Computed values

## cubic BaRaCaSO6 (F-43m)
vdW-DF2 results
volume of the unit cell: 574.7 Å³
number of atoms in the cell: 40
volume per atom: 14.37 Å³

## orthorhombic YMoO3 (Pnma)
GGA-PBEsol results
remark: not the ground state; doubtful
unit cell volume (Z = 4): 230.3 Å³

## orthorhombic HfSiO4 (Cmmm)
GGA-PBEsol results
unit-cell volume: 121.2 Å³
number of atoms in the cell: 12

## cubic LiBaF3 (Pm-3m)
SCAN results
unit cell volume (5 atoms): 62.96 Å³

## hexagonal La3CuAl3Si2 (P-62m)
GGA-PBEsol results
unit cell volume: 192.7 Å³
number of atoms in the cell: 9

## triclinic Mg3Zr2TaZn3Sn3 (P-1)
PET-MAD-S 1.6 (machine-learned potential) results
volume of the conventional unit cell: 230.4 Å³
number of formula units Z: 1
volume per atom: 19.20 Å³

## cubic Ti6Co16Si7 (Fm-3m)
r²SCAN results
unit cell volume (Z = 4): 1360 Å³

## monoclinic C16H28CuN2O2 (C2/c)
rVV10 results
remark: doubtful: the cell isn't fully relaxed
unit cell volume: 1685 Å³
number of formula units Z: 4
volume per atom: 8.597 Å³

## tetragonal Nb3Au2 (I4/mmm)
optB88-vdW results
volume of the unit cell: 180.3 Å³
number of formula units Z: 2
volume per atom: 18.03 Å³

## tetragonal K2Ba2Hg2BiSb (P-4m2)
r²SCAN results
unit cell volume: 292.4 Å³
number of formula units Z: 1

## tetragonal ordered Mg0.5Zn0.5S (I-42d)
GGA-PBEsol results
unit cell volume: 333.5 Å³
number of atoms in the cell: 16

## tetragonal Cs2CdGeS4 (I-4)
MACE-MPA-0 (machine-learned potential) results
cell volume: 508.4 Å³
number of atoms in the cell: 16

## tetragonal CuHg2AlTe4 (I-42m)
GGA-PBEsol results
volume of the conventional unit cell (16 atoms): 486.6 Å³

## B2 YRh
r²SCAN results
cell volume: 39.93 Å³
number of formula units Z: 1

## trigonal Al5GaAs6 (P31m)
r²SCAN results
conventional cell volume: 274.4 Å³
number of atoms in the cell: 12

## tetragonal W8Co (I4/mmm)
r²SCAN results
volume of the conventional unit cell (18 atoms): 279.8 Å³
volume per atom: 15.55 Å³

## tetragonal Rb2Cu2TiS4 (P42/mcm)
GGA-PBEsol results
conventional cell volume: 399.6 Å³
number of atoms in the cell: 18

## tetragonal BaCaO2 (P4/mmm)
PET-OMAD-S (machine-learned potential) results
unit cell volume: 71.04 Å³
number of formula units Z: 1

## tetragonal CsIrP (P4/nmm)
r²SCAN+rVV10 results
unit cell volume (Z = 2): 185.2 Å³
volume per atom: 30.86 Å³

## CaCu3 (R-3m)
r²SCAN results
volume of the conventional unit cell (hexagonal axes, 36 atoms): 569.2 Å³

## orthorhombic Pd5Ag2Au (Cmmm)
EAM (force field) results
conventional cell volume (Z = 2): 247.1 Å³

## RuNi3Cu3Al (R3m)
SevenNet-0 (machine-learned potential) results
unit-cell volume (hexagonal axes, 24 atoms): 287.3 Å³

## TiTa3N6 (P-6m2)
r²SCAN results
cell volume V (10 atoms): 139.1 Å³

## wurtzite ZnSe (P63mc)
GGA-PBEsol results
cell volume (Z = 2): 89.31 Å³

## trigonal RuAg4Cu5 (P3m1)
r²SCAN results
remark: doubtful
cell volume V: 142.2 Å³
number of atoms in the cell: 10
volume per atom: 14.22 Å³

## orthorhombic ZnSiO3 (Amm2)
r²SCAN results
conventional cell volume: 129.6 Å³
number of formula units Z: 2

## rhombohedral Li4SrBi2 (R-3m)
GGA-PBEsol results
unit cell volume (hexagonal axes, 21 atoms): 499.8 Å³

## MgPb3Se4 (Pm-3m)
r²SCAN results
volume of the conventional unit cell (Z = 1): 221.6 Å³
volume per atom: 27.70 Å³

## orthorhombic AgGaSeS (I212121)
HSE results
cell volume V: 373.9 Å³
number of atoms in the cell: 16
volume per atom: 23.37 Å³

## cubic MgNbAl4 (F-43m)
TM results
volume of the unit cell: 394.9 Å³
number of atoms in the cell: 24

## rhombohedral Sn2Pb3Si3 (R3m)
GGA-PBE results
volume of the unit cell (hexagonal axes): 777.1 Å³
number of atoms in the cell: 24

## LiTi2N3 (P-3m1)
r²SCAN+D4 results
cell volume (6 atoms): 57.06 Å³